Calculated properties

Compound; Symmetry; System; Functional; γ_surf [J/m^2]
Pr3RhTe4; I-42d; (112) surface; r²SCAN+rVV10; 0.83